Al1 Sc5 Zn4(101) slab in P4/mmm, 13.0 Å slab | r²SCAN | surface energy 1.64 J/m^2
Pd2Ge in Pnma, (014) surface | r²SCAN | surface energy 1.32 J/m^2
hexagonal Cu3P(11-21) slab | r²SCAN+rVV10 | surface energy 1.12 J/m^2
Al1 Li1 Se2(110) slab in I-42d | r²SCAN | surface energy 0.55 J/m^2
P2 Rh3 Y1(100) slab in C2/m | r²SCAN | surface energy 1.61 J/m^2
Ca3 Cu1 Sr1(102) slab in P21/m | r²SCAN | surface energy 0.42 J/m^2
Ca1 Ga4 Pt1(112) slab in Cmcm | r²SCAN+rVV10 | surface energy 1.13 J/m^2
Ag1 Pt4 Sr1(110) slab in F-43m, terminated by a half-occupied layer of Pt over SrPt2Ag | r²SCAN | surface energy 1.41 J/m^2
Hf1 N1 Ti1(021) slab in Cmmm | r²SCAN | surface energy 2.28 J/m^2
In3Ga2P3Sb2 in Cm, (010) surface, 8.4 Å film | r²SCAN | surface energy 0.54 J/m^2
In1 O6 Y3(10-11) slab in R-3, terminated by a half-occupied layer of In over YO | r²SCAN | surface energy 2.05 J/m^2
cristobalite-like BPO4(100) slab, terminated by a half-occupied layer of O over O | r²SCAN | surface energy 0.81 J/m^2